DFT results

r2SCAN run on intermetallic TiIn7 (Amm2, No. 38) finished: D_calc = 7.11 g cm⁻³, cohesion energy = 2.73 eV per atom, Fermi-level density of states = 0.445 per eV per atom
r2SCAN run on V6O13 (C2/m) finished: D_calc = 3.78 g cm⁻³, energy relative to competing phases = 39 meV/atom, cohesion energy = 5.97 eV per atom, Fermi-level density of states = 0.32 per eV per atom; vs experiment: density = 3.92 g/cm³